Within r²SCAN, Cr₆GaSi in Pm3̄, No. 200 is found to have a field gradient Vzz (Cr) of 2.37 ×10²¹ V/m², a field gradient's asymmetry (Cr) of 0.76, a quadrupole coupling size (Cr) of 8.58 MHz, a highest NQR line (Cr) of 4.68 MHz, a field gradient Vzz (Ga) of 0.19 ×10²¹ V/m² and a field gradient's asymmetry (Ga) of 0.00. Within r2SCAN+U+rVV10, CrGdI₆ in C2, No. 5 is found to have a field gradient Vzz (Gd) of 3.04 ×10²¹ V/m², a field gradient's asymmetry (Gd) of 0.39, a quadrupole coupling size (Gd) of 93.4 MHz, a highest NQR line (Gd) of 47.9 MHz, a field gradient Vzz (Cr) of -0.57 ×10²¹ V/m² and a field gradient's asymmetry (Cr) of 0.38. Within r²SCAN, As₄Ni₂Pd₂Ti₂Zr in Pm, No. 6 is found to have a field gradient Vzz (Zr) of 4.30 ×10²¹ V/m², a field gradient's asymmetry (Zr) of 0.69, a quadrupole coupling size (Zr) of 18.3 MHz and a highest NQR line (Zr) of 5.09 MHz. Within r²SCAN, La2Au12Si7 in P-3 is found to have a field gradient Vzz (La) of -2.41 ×10²¹ V/m², a field gradient's asymmetry (La) of 0.00, a quadrupole coupling size (La) of 12.0 MHz and a highest NQR line (La) of 2.57 MHz. Within r²SCAN, Cr₂MnZn in P4mm, No. 99 is found to have a field gradient Vzz (Mn) of -2.22 ×10²¹ V/m², a field gradient's asymmetry (Mn) of 0.00, a quadrupole coupling size (Mn) of 17.7 MHz, a highest NQR line (Mn) of 5.32 MHz, a field gradient Vzz (Zn) of -2.58 ×10²¹ V/m² and a field gradient's asymmetry (Zn) of 0.00. KLi2SbI6 in R-3 was studied in r2SCAN+rVV10, where its field gradient Vzz (K) equals -0.83 ×10²¹ V/m², its field gradient's asymmetry (K) equals 0.00, its quadrupole coupling size (K) equals 1.21 MHz, its highest NQR line (K) equals 0.605 MHz, its field gradient Vzz (Li) equals 0.00 ×10²¹ V/m² and its field gradient Vzz (Sb) equals -0.42 ×10²¹ V/m². Within r²SCAN, Ni₉SnTa₂ in P4/mmm, No. 123 is found to have a field gradient Vzz (Ta) of 0.67 ×10²¹ V/m², a field gradient's asymmetry (Ta) of 0.00, a quadrupole coupling size (Ta) of 51.5 MHz, a highest NQR line (Ta) of 11.0 MHz, a field gradient Vzz (Sn) of 0.59 ×10²¹ V/m² and a field gradient's asymmetry (Sn) of 0.00. Ca₂ClFeO₃ in P4/nmm, No. 129 was studied in r2SCAN+U, where its field gradient Vzz (Fe) equals 4.87 ×10²¹ V/m², its field gradient's asymmetry (Fe) equals 0.00, its field gradient Vzz (Cl) equals -0.48 ×10²¹ V/m², its field gradient's asymmetry (Cl) equals 0.00, its quadrupole coupling size (Cl) equals 0.958 MHz and its highest NQR line (Cl) equals 0.479 MHz.